Calculated properties

Cu2ZrTe3 in P21/m was studied in LDA, where its conventional cell volume equals 290.6 Å³, its number of formula units Z equals 2 and its volume per atom equals 24.22 Å³.

Within LDA, Fe2CoNi in Pmmm is found to have a conventional cell volume of 40.09 Å³ and a number of atoms in the cell of 4.